Calculated properties

r2SCAN+SOC gives TlLaSeS (space group R3m) a valence spin splitting of 0.00 meV and a conduction spin splitting of 240 meV.
r2SCAN meta-GGA predicts that Ca3Ga2P4 (space group C2/c) (at 600 K) has a lattice thermal conductivity within one 100 nm grain (a) of 0.91 W/(m K), a lattice thermal conductivity within one 100 nm grain (b) of 1.0 W/(m K) and a lattice thermal conductivity within one 100 nm grain (c) of 0.90 W/(m K).
r2SCAN meta-GGA gives the 151Eu nuclear gamma resonance (NGR) spectrum of EuMo2O8Tl (space group No. 126) an isomer shift against EuF3 (Eu) of 1.0 mm/s.
HSE06 hybrid DFT gives Zn$_{2}$BaGeAs (space group I4mm, #107) a lowest optical phonon at the zone centre (negative if imaginary) of -55.86 cm⁻¹.
HSE06 hybrid DFT gives intermetallic Ti$_{2}$Li (space group I4/mmm, #139) a formation energy of 0.1 eV per atom.
r2SCAN meta-GGA gives Cs2Rb5Au3O2 (space group I4/mmm) an electrons per atom (filled shells, O 2p) of 5.4 and a band centre from the valence band top (filled shells, O 2p) of -0.47 eV.
r2SCAN+rVV10 predicts that C$_{2}$H$_{12}$Cl$_{6}$N$_{6}$Sn (space group C2/c, #15) has an electron density of states mass of 1.3 m_e, an effective density of conduction states at 300 K of 3.6e+19 per cm³, a distance to the next conduction band of 0.22 eV, a hole mass of 8.3 m_e, a hole density of states mass of 10 m_e and an effective density of valence states at 300 K of 8e+20 per cm³.
DFT-LDA gives the rubidium potassium oxide RbKO (space group F$\bar{4}$3m, #216) a bulk modulus of 36 GPa.
PET-OMAD-S (machine-learned potential) gives Y2ScZrP4 (space group P2/m) (remark: without LO-TO splitting) a highest zone-center phonon frequency of 348 cm⁻¹.
r2SCAN meta-GGA gives Ti6BSe2 (space group P-62m) a nearest neighbours (Ti–B) of 2.32 Å and a nearest neighbours (Ti–Se) of 2.62 Å.
r2SCAN+rVV10 shifted to the HSE06 gap gives C8H9BO5 (space group P-1) a refractive index at 589 nm (at 48° from a) of 1.51, a refractive index at 589 nm (at 36° from b) of 1.86 and a refractive index at 589 nm (at 31° from c) of 1.95.
r2SCAN meta-GGA predicts that TbSO$_{3}$F (space group P2$_{1}$/m, #11) has a shear modulus of 25 GPa and a Young's modulus of 67 GPa.
DFT (PBEsol) gives Sc$_{2}$AsS (space group P6$_{3}$/mmc, #194) a lowest optical phonon at the zone centre (negative if imaginary) of 89.07 cm⁻¹, a resistivity from phonons at 300 K (in the basal plane) of 18.75 μΩ cm, a resistivity from phonons at 300 K (along c) of 39.26 μΩ cm, an electron-phonon coupling constant λ of 0.262 and an electrons' mean free path at 300 K of 7.645 nm.
SevenNet-l3i5 (machine-learned potential) gives the hafnium niobium carbide Hf$_{2}$NbC$_{3}$ (space group P$\bar{3}$m1, #164) (remark: without LO-TO splitting) a highest zone-center phonon frequency of 613 cm⁻¹.
r2SCAN meta-GGA predicts that intermetallic SrZn$_{2}$GaAl (space group Imm2, #44) has a formation energy of -0.4 eV per atom.
r2SCAN meta-GGA predicts that SRO327 (Sr$_{3}$Ru$_{2}$O$_{7}$) (space group Ccce, #68) (calculated at 300 K) has a lattice thermal conductivity (a) of 1.7 W/(m K), a lattice thermal conductivity (b) of 0.98 W/(m K) and a lattice thermal conductivity (c) of 1.7 W/(m K).